Computed values

- Ca2AlSbO6 (P21/c): DFT (r2SCAN) cell volume (20 atoms) 220.4 Å³
- ThHBr (R$\bar{3}$m, No. 166): r²SCAN+rVV10 cell volume (hexagonal axes) 386.6 Å³, number of formula units Z 6
- MgHfPtZn (F$\bar{4}$3m, No. 216): HSE12s cell volume (16 atoms) 272.4 Å³
- GeSiC (I$\bar{4}$m2, No. 119): PET-OMAD-S (machine-learned potential) cell volume (Z = 4) 166.2 Å³
- Ag2HgSnTe2S2 (C2): r²SCAN+rVV10 cell volume 453.8 Å³, number of atoms in the cell 16
- B$_4$As$_2$O$_9$ (P3, No. 143): DFT (r2SCAN) cell volume 210.3 Å³, number of atoms in the cell 15, volume per atom 14.02 Å³
- CdGaAsS (R3m, No. 160): hybrid DFT (HSE06) cell volume (hexagonal axes, 12 atoms) 289.0 Å³
- PbSnS$_2$ (Pmc2$_1$, No. 26): optB86b-vdW cell volume 201.7 Å³, number of atoms in the cell 8, volume per atom 25.21 Å³
- In$_5$Ga$_2$PSb$_6$ (R3m, No. 160): DFT (r2SCAN) cell volume (hexagonal axes, 42 atoms) 1344 Å³
- Hf2NbO6Br (Ama2): r²SCAN+rVV10 cell volume 617.2 Å³, number of formula units Z 4
- Ag$_7$Cd$_4$InGe$_4$S$_{16}$ (P1, No. 1): DFT (r2SCAN) cell volume 746.2 Å³, number of formula units Z 1, volume per atom 23.32 Å³
- PtAgPb (Imma, No. 74): PET-OMAD-S (machine-learned potential) (remark: doubtful: it relaxed to a cell whose proportions differ from the given one's by over 8%) cell volume 236.7 Å³, number of atoms in the cell 12, volume per atom 19.73 Å³
- Ta3Ni4 (I4/mmm): BEEF-vdW cell volume (Z = 2) 197.7 Å³, volume per atom 14.12 Å³
- Zr$_3$B$_2$ (P4/mbm, No. 127): DFT (PBEsol) cell volume (Z = 2) 147.0 Å³, volume per atom 14.70 Å³
- Pt8Ga (I4/mmm): DFT (r2SCAN) cell volume 272.2 Å³, number of atoms in the cell 18
- CdInGaSe$_2$Te$_2$ (C2, No. 5): SCAN0 cell volume 431.4 Å³, number of formula units Z 2, volume per atom 30.81 Å³